Computed values

1. Mn<sub>3</sub>TeO<sub>8</sub> (P2, monoclinic): r2SCAN-L magnetization M 0.9 Bohr magnetons per atom
2. Li<sub>16</sub>Nb<sub>2</sub>ON<sub>8</sub> (R-3, rhombohedral): r2SCAN meta-GGA zz component of the Nb electric-field-gradient tensor in its principal axis system 1.05 ×10²¹ V/m², asymmetry parameter η of the Nb EFG tensor 0.00, abs(C<sub>Q</sub>) for Nb 8.10 MHz, highest-frequency Nb NQR line 1.35 MHz, zz component of the O electric-field-gradient tensor in its principal axis system -0.83 ×10²¹ V/m², asymmetry parameter η of the O EFG tensor 0.00
3. ScNi<sub>2</sub>Ge (Cmcm, orthorhombic): r2SCAN meta-GGA volume-normalised absorption cross-section of a small spherical particle in water over 400–700 nm 14 μm²/μm³, volume-normalised absorption cross-section of a small spherical particle in water over 700–1350 nm 4.9 μm²/μm³
4. Mg<sub>2</sub>P<sub>2</sub>Se<sub>6</sub> (R-3, rhombohedral): r2SCAN+rVV10 shifted to the HSE06 gap ordinary refractive index at 589 nm 2.81, refractive index n in the crystallographic c direction at λ = 589 nm 2.40